Calculated properties

crystal & symmetry & functional & reflectivity (450 nm) [%] & reflectivity (550 nm) [%] & reflectivity (633 nm) [%] & reflectivity (650 nm) [%] \\
\hline
Ag7Au4Sb & #12 & r2SCAN & 63 & 76 & 78 & 79 \\
MnCoRuSn & F-43m & r2SCAN & 52 & 49 & 51 & 51 \\
ZrFe4Sb & #216 & r2SCAN & 57 & 60 & 57 & 56 \\
MgPtZn2 & #59 & r2SCAN & 40 & 66 & 73 & 73 \\
La2Pt3Zn4Ga & #115 & r2SCAN & 45 & 52 & 61 & 61 \\
VFe4Co & #123 & r2SCAN & 53 & 53 & 54 & 54 \\
La3Au2Zn9 & #71 & r2SCAN & 63 & 63 & 65 & 65 \\
ZnSc4Se3 & #65 & r2SCAN & 35 & 39 & 44 & 45 \\
YZrIn6 & P4/mmm & r2SCAN & 61 & 66 & 63 & 63 \\
WC-type ruthenium monoboride & - & r2SCAN & 42 & 44 & 48 & 48 \\
Ca2IrCuAl4 & Amm2 & r2SCAN & 47 & 48 & 55 & 56 \\
HfFeSb & #216 & r2SCAN & 44 & 41 & 43 & 43 \\
TiMnIr2 & Fm-3m & r2SCAN & 56 & 59 & 58 & 56 \\
Cu2AgAu & #8 & r2SCAN & 55 & 66 & 75 & 78 \\
SrCa2Sn9 & #123 & r2SCAN & 81 & 85 & 84 & 83 \\
AmPd2 & #227 & r2SCAN & 54 & 56 & 56 & 56 \\